DFT results

compound, symmetry, theory, CIELAB lightness L*, colour parameter a*, b*, chroma C*
La8CuSi2, C2/m, DFT-r2SCAN, 81, 0.00, 2, 3
Fe2Rh, Cmcm, DFT-r2SCAN, 79, 0.00, 0.00, 0.00